Simulation summary

Formula	Symmetry	System	Method	Remark	Result
SrCa2Au3	P4/mmm	-	DFT (PBEsol)	-	lowest optical phonon at the zone centre (negative if imaginary) 46.47 cm⁻¹; resistivity from phonons at 300 K (in the basal plane) 12.54 μΩ cm; resistivity from phonons at 300 K (along c) 15.49 μΩ cm; electron-phonon coupling constant λ 0.362; electrons' mean free path at 300 K 8.439 nm
AuMgPtSc	No. 216	fixed MgScPtCu cell	DFT (LDA)	-	lowest optical phonon at the zone centre (negative if imaginary) 91.69 cm⁻¹
Ba<sub>3</sub>Ga<sub>2</sub>O<sub>6</sub>	No. 139	-	DFT (r2SCAN)	-	lowest optical phonon at the zone centre (negative if imaginary) 65.71 cm⁻¹
AlRbTe<sub>2</sub>	No. 140	-	DFT (r2SCAN)	-	lowest optical phonon at the zone centre (negative if imaginary) 52.89 cm⁻¹; mean lattice thermal conductivity at 300 K 1.700 W/(m K); lattice thermal conductivity across the c axis at 300 K 0.788 W/(m K); lattice thermal conductivity along the c axis at 300 K 3.525 W/(m K); mean lattice thermal conductivity at 300 K with a single isotope of each element 1.720 W/(m K)
BaAu2GaGe	P4/nmm	-	PET-OMat-S (machine-learned potential)	-	lowest optical phonon at the zone centre (negative if imaginary) 23.43 cm⁻¹
B19 PtV	-	[010] axis strained uniaxially by +1.6%	DFT (r2SCAN)	-	lowest optical phonon at the zone centre (negative if imaginary) 67.51 cm⁻¹
HIOSr	No. 186	-2% biaxial strain parallel to (0001)	DFT (r2SCAN)	-	lowest optical phonon at the zone centre (negative if imaginary) 31.03 cm⁻¹; mean electronic relative permittivity 3.323; long-wavelength refractive index (mean over directions) 1.823; birefringence (extraordinary less ordinary index) -0.009
Na<sub>2</sub>Pb<sub>2</sub>S<sub>3</sub>	No. 12	[001] axis strained uniaxially by +0.75%	DFT (PBEsol)	-	lowest optical phonon at the zone centre (negative if imaginary) 45.36 cm⁻¹; mean electronic relative permittivity 6.721; long-wavelength refractive index (mean over directions) 2.593
zinc-blende InSb	-	[110] axis strained uniaxially by +2.4%	PET-MAD-S 1.6 (machine-learned potential)	-	lowest optical phonon at the zone centre (negative if imaginary) 170.6 cm⁻¹
BrIPb	No. 11	-2% biaxial strain parallel to (100)	r²SCAN+rVV10	-	lowest optical phonon at the zone centre (negative if imaginary) 21.39 cm⁻¹
S<sub>5</sub>Sb<sub>4</sub>	No. 4	at a pressure of 1 GPa	MACE-MPA-0+D3(BJ) (machine-learned potential)	doubtful: it relaxed to a cell whose proportions differ from the given one's by over 8%	lowest optical phonon at the zone centre (negative if imaginary) 26.16 cm⁻¹
Ta<sub>2</sub>W<sub>8</sub>Zr	No. 12	-	DFT (PBEsol)	-	lowest optical phonon at the zone centre (negative if imaginary) 102.4 cm⁻¹